Simulation summary

[r²SCAN] Y3Co2Zn4 (#12): largest magnetic moment from the spin density integrated over an atomic sphere = 1.61 μ_B
[r²SCAN] platinum(IV) pyrophosphate (#14), at 600 K: ω at 50% κph accumulation (100 nm grains) = 59 cm⁻¹, ω at 90% κph accumulation (100 nm grains) = 174 cm⁻¹